DFT results

With r2SCAN+rVV10, we obtain for C18H14N2O2S2 (P21/c) an energy above hull (E_hull) of 234 meV atom⁻¹, an energy of cohesion of 5.14 eV atom⁻¹ and a mass density of 1.61 g/cc.

With r2SCAN+U, we obtain for CaMg6VO8 (P4/mmm) an energy above hull (E_hull) of 77 meV atom⁻¹ and a mass density of 3.77 g/cc.

With r²SCAN, we obtain for Li2OsO4 (P-1) an energy above hull (E_hull) of 8 meV atom⁻¹, an energy of cohesion of 4.86 eV atom⁻¹, a mass density of 6.08 g/cc and a formation energy per atom including spin-orbit coupling of -1.632 eV atom⁻¹.

With r2SCAN+rVV10, we obtain for KLaTe4 (P4/nbm) an energy above hull (E_hull) of 7 meV atom⁻¹, an energy of cohesion of 3.72 eV atom⁻¹, a mass density of 5.36 g/cc and a formation energy per atom including spin-orbit coupling of -1.182 eV atom⁻¹.

With r2SCAN+U, we obtain for Rb2USCl5 (I4mm) an energy above hull (E_hull) of 69 meV atom⁻¹ and a mass density of 3.65 g/cc.

Calculations on NaCmI4 (P-1) with r2SCAN+rVV10 yield an energy above hull (E_hull) of 37 meV atom⁻¹, an energy of cohesion of 3.32 eV atom⁻¹, a mass density of 5.73 g/cc, a net magnetisation of 0.00 μB per formula unit and a formation energy per atom including spin-orbit coupling of -1.447 eV atom⁻¹.

With r2SCAN+U, we obtain for SrZnCo(PO4)2 (P-1) an energy above hull (E_hull) of 10 meV atom⁻¹ and a mass density of 4.32 g/cc.

Calculations on Cs2Mn3Br8 (C2/m) with r2SCAN+U+rVV10 yield an energy above hull (E_hull) of 72 meV atom⁻¹ and a mass density of 3.91 g/cc.

Calculations on Rb2NaBP2 (C2/m) with r2SCAN+rVV10 yield an energy above hull (E_hull) of 0.0 meV atom⁻¹, an energy of cohesion of 3.23 eV atom⁻¹ and a mass density of 2.57 g/cc.

Calculations on Sr2AcUS6 (P21/c) with r2SCAN+rVV10 yield an energy above hull (E_hull) of 59 meV atom⁻¹, an energy of cohesion of 5.37 eV atom⁻¹, a mass density of 4.99 g/cc and a formation energy per atom including spin-orbit coupling of -2.164 eV atom⁻¹.

With r²SCAN, we obtain for Te2SO4F6 (P212121) an energy above hull (E_hull) of 0.0 meV atom⁻¹, an energy of cohesion of 3.68 eV atom⁻¹, a mass density of 3.89 g/cc and a formation energy per atom including spin-orbit coupling of -1.812 eV atom⁻¹.